Computed values

| compound | symmetry | functional | magnetic moment [μ_B/atom] |
|---|---|---|---|
| Na$_3$EuBr$_6$ | R3 | r2SCAN+rVV10 | 0.6 |
| CeGaTe$_2$ | P2$_1$/m | r2SCAN+rVV10 | 0.0 |